crystal, symmetry, functional, net magnetic moment [μB/formula unit]
GeB2O5, Pna21, r²SCAN, 0.00